First-principles data

Formula & Space group & Functional & Result \\
\hline
vulcanite CuTe & Pmmn & rev-vdW-DF2 & unit cell volume 90.68 Å³; number of atoms in the cell 4 \\
BaPb$_{7}$Si$_{4}$O$_{16}$ & Pm & DFT-r2SCAN & unit cell volume 435.9 Å³; number of formula units Z 1; volume per atom 15.57 Å³ \\
Ba$_{2}$CrO$_{4}$ & P2$_{1}$/m & DFT-PBE & unit cell volume 260.1 Å³; number of formula units Z 2 \\
benitoite-type BaZrSi$_{3}$O$_{9}$ & - & DFT-PBE & unit cell volume 411.8 Å³; number of atoms in the cell 28; volume per atom 14.71 Å³ \\